Simulation summary

[DFT (r2SCAN)] La2MgRu2 in C2/c, #15: ρ = 7.19 g/cm^3, decomposition energy ΔEd (compound minus competing phases) = 27 meV per atom, energy of cohesion = 4.65 eV/atom, DOS at the Fermi level = 0.24 per eV per atom
[LDA (VWN)] CaY2InN in P4/mmm, #123: theoretical bandgap energy = 0.00 eV